{"formula": "orthorhombic CaRh2In5", "sg": "#71", "xc": "DFT-r2SCAN", "volume of the unit cell (16 atoms) [Å³]": 360.0}
{"formula": "In5GaAsP2Sb3", "sg": "Pm", "xc": "PBEsol+D3(BJ)", "cell volume [Å³]": 345.1, "number of atoms in the cell": 12, "volume per atom [Å³]": 28.75}
{"formula": "Cs2SrTa2O7", "sg": "I4/mmm", "xc": "DFT-r2SCAN", "unit cell volume [Å³]": 389.5, "number of atoms in the cell": 24}
{"formula": "monoclinic HfMo3N4", "sg": "#12", "xc": "DFT-r2SCAN", "unit cell volume [Å³]": 167.6, "number of formula units Z": 2, "volume per atom [Å³]": 10.47}
{"formula": "beta-MnO2", "xc": "DFT-r2SCAN", "conventional cell volume (Z = 2) [Å³]": 54.96, "volume per atom [Å³]": 9.160}
{"formula": "rhombohedral AuCu3", "sg": "#166", "xc": "EAM (force field)", "unit-cell volume (hexagonal axes, 12 atoms) [Å³]": 158.2}
{"formula": "rhombohedral In3O", "sg": "#167", "xc": "DFT-PBEsol", "volume of the unit cell (hexagonal axes, 24 atoms) [Å³]": 480.3}
{"formula": "monoclinic CdHgZn2S4", "sg": "#5", "xc": "Stillinger-Weber (force field)", "volume of the conventional unit cell [Å³]": 356.5, "number of atoms in the cell": 16, "volume per atom [Å³]": 22.28}
{"formula": "rhombohedral Ba3Be3AsP2H3", "sg": "#146", "xc": "revTPSS", "unit cell volume (hexagonal axes, Z = 3) [Å³]": 631.1}
{"formula": "orthorhombic Pb2Sn2SeS3", "sg": "#65", "xc": "N12", "volume of the conventional unit cell (16 atoms) [Å³]": 412.4, "volume per atom [Å³]": 25.77}
{"formula": "cubic ZrHg3", "sg": "#221", "xc": "r2SCAN+rVV10", "unit cell volume (4 atoms) [Å³]": 84.12, "volume per atom [Å³]": 21.03}
{"formula": "cubic perovskite SrNbO3", "sg": "Pm-3m", "xc": "DFT-PBEsol", "conventional cell volume (Z = 1) [Å³]": 64.89, "volume per atom [Å³]": 12.98}
{"formula": "Heusler LuPd2In", "sg": "#225", "xc": "DFT (LDA)", "unit cell volume (16 atoms) [Å³]": 280.0}
{"formula": "MgSnO3", "sg": "R32", "xc": "rigid-ion Morse (force field)", "unit cell volume (hexagonal axes, 30 atoms) [Å³]": 340.7, "volume per atom [Å³]": 11.36}
{"formula": "rhombohedral PdPtSTe", "sg": "#160", "xc": "rev-vdW-DF2", "unit cell volume (hexagonal axes) [Å³]": 239.8, "number of atoms in the cell": 12}
{"formula": "B3 BeTe", "xc": "vdW-DF3-opt2", "unit cell volume [Å³]": 177.0, "number of atoms in the cell": 8, "volume per atom [Å³]": 22.12}
{"formula": "monoclinic ScYSi2O7", "sg": "#5", "xc": "DFT-PBEsol", "unit-cell volume [Å³]": 265.9, "number of formula units Z": 2}
{"formula": "monoclinic CsRbSc2S4", "sg": "#6", "xc": "MACE-MPA-0 (machine-learned potential)", "conventional cell volume [Å³]": 205.4, "number of formula units Z": 1}
{"formula": "antifluorite Mg2Ge", "sg": "#225", "xc": "DFT-PBEsol", "volume of the conventional unit cell [Å³]": 257.9, "number of formula units Z": 4}
{"formula": "tetragonal LaCuOSe", "sg": "#129", "xc": "DFT-PBEsol", "unit-cell volume [Å³]": 139.4, "number of formula units Z": 2}
{"formula": "orthorhombic GaAl2PAs2", "sg": "#44", "xc": "DFT-PBE", "unit-cell volume [Å³]": 271.8, "number of atoms in the cell": 12, "volume per atom [Å³]": 22.65}
{"formula": "cubic Y3ScP4", "sg": "#221", "xc": "DFT-r2SCAN", "unit cell volume [Å³]": 175.9, "number of formula units Z": 1}
{"formula": "rhombohedral RbEuCl3", "sg": "#161", "xc": "r2SCAN+rVV10", "unit-cell volume (hexagonal axes) [Å³]": 990.0, "number of atoms in the cell": 30}
{"formula": "Ba2(C3O3N3)(OCN)", "sg": "P-1", "xc": "DFT-HSE06", "conventional cell volume (Z = 2) [Å³]": 416.6}
{"formula": "tetragonal Ce3Hg", "sg": "#139", "xc": "PET-OMat-S (machine-learned potential)", "unit cell volume [Å³]": 216.5, "number of atoms in the cell": 8, "volume per atom [Å³]": 27.06}
{"formula": "tetragonal Ca2RuIn", "sg": "#123", "xc": "DFT-r2SCAN", "unit cell volume [Å³]": 93.92, "number of atoms in the cell": 4}
{"formula": "tetragonal Pt3Ag2", "sg": "#139", "xc": "DFT-r2SCAN", "unit cell volume [Å³]": 159.6, "number of formula units Z": 2}
{"formula": "zincblende CoN", "xc": "DFT-r2SCAN", "unit-cell volume [Å³]": 76.08, "number of formula units Z": 4, "volume per atom [Å³]": 9.510}
{"formula": "monoclinic MgCoFe4O8", "sg": "#12", "xc": "r2SCAN+U", "unit cell volume (Z = 2) [Å³]": 295.1, "volume per atom [Å³]": 10.54}
{"formula": "TiAgNiAl", "sg": "F-43m", "xc": "MACE-MPA-0 (machine-learned potential)", "unit cell volume [Å³]": 236.6, "number of formula units Z": 4}
{"formula": "tetragonal ZrAu6Al", "sg": "#123", "xc": "EAM (force field)", "remark": "doubtful: it relaxed to a cell whose proportions differ from the given one's by over 8%", "unit cell volume [Å³]": 145.2, "number of formula units Z": 1}
{"formula": "B11 TiAg", "sg": "P4/nmm", "xc": "r2SCAN+D3(BJ)-ATM", "unit-cell volume [Å³]": 67.70, "number of formula units Z": 2}